Simulation summary

Formula  Symmetry  Case  Method  Remark  Result
amorphous O60Y40  -  tungsten substituting for yttrium (W_Y), avg. over sites  r²SCAN  the same calculation in HSE06 failed its lab check; a learned potential made the glass  transition level above valence band (+3/+2) 2.12 eV; transition level above valence band (+2/+1) 2.64 eV; transition level above valence band (+1/0) 2.89 eV; transition level above valence band (0/-1) 3.49 eV; transition level above valence band (+2/0) 2.77 eV; transition level above valence band (+1/-1) 3.19 eV
Sc2Nb  C2/m  -  r²SCAN  -  plasma frequency 2.44 eV; rms Fermi velocity 2.42 ×10⁵ m/s; resistivity times mean free path 21.3 ×10⁻¹⁶ Ω m²; lowest plasma frequency 1.90 eV; highest plasma frequency 3.21 eV; resistivity times mean free path along best axis 12.7 ×10⁻¹⁶ Ω m²
InGa4Al  C2/m  (110)-oriented surface, slab thickness = 11.8 Å  BEEF-vdW  doubtful  density of states within about 0.2 eV of the Fermi level 0.376 states/eV per atom
ZrPd6Sn  P4/mmm  -  r²SCAN  -  interband ε2 (3 eV) 14; interband ε2 (5 eV) 7.3
C22H20CuN4O6  P-1  -  r2SCAN+rVV10  -  gap slope with pressure -33.1 meV/GPa; calculated gap slope with log volume 0.42 eV; calculated least direct gap slope with log volume 0.06 eV; hydrostatic bulk modulus 12.7 GPa
P21/m ZrSe3(001) on F-43m BN(100)  -  -  r2SCAN+rVV10  -  work of separation 0.478 J/m²; shortest distance across 2.02 Å; interface dipole 0.170 eV
4H-SiC  P63mc  O on C's site, site 2b at 1/3 2/3 0.44  r2SCAN with HSE06 band edges  further charges may be stable  transition level above valence band (+2/+1) 2.17 eV; transition level below conduction band (+2/+1) 0.98 eV; transition level above valence band (+1/0) 2.65 eV; transition level below conduction band (+1/0) 0.49 eV
Na3TbEr2O6  C2/m  -  r²SCAN  -  volume 14 Å³ per atom
indium arsenate (InAsO4)  Pnma  -  r²SCAN  -  bulk modulus 85 GPa
Y2Ag2Al3  C2/m  -  r²SCAN  -  elastic constant (C44) 66.9 GPa; elastic constant (C55) 44.5 GPa; elastic constant (C66) 51.9 GPa; elastic constant (C15) 2.2 GPa; elastic constant (C25) -3.6 GPa; elastic constant (C35) -2.7 GPa
Zr2InN  Cmcm  -  r²SCAN  -  interband ε2 (0.5 eV) 44; interband ε2 (0.75 eV) 45; interband ε2 (1 eV) 31; interband ε2 (1.25 eV) 27; interband ε2 (1.5 eV) 25; interband ε2 (2 eV) 15
BaCuInSe3  Cmcm  -  r2SCAN+rVV10  -  rms displacement along one axis at 0 K (Ba) 0.042 Å; rms displacement along one axis at 0 K (Cu) 0.054 Å; rms displacement along one axis at 0 K (In) 0.043 Å; rms displacement along one axis at 0 K (Se) 0.045 Å